DFT results

La2CoPtN (space group P4/mmm) by r²SCAN => volume of the conventional unit cell 98.75 Å³, number of formula units Z 1
MoVC2 (space group No. 166) by GGA-PBEsol => volume of the conventional unit cell (hexagonal axes, Z = 3) 113.6 Å³
Th2(CN2)N2 (space group No. 194) by r²SCAN => volume of the conventional unit cell (Z = 2) 229.6 Å³
Pt3TeS3Se2 (space group No. 156) by rev-vdW-DF2 => volume of the conventional unit cell (9 atoms) 177.7 Å³, volume per atom 19.74 Å³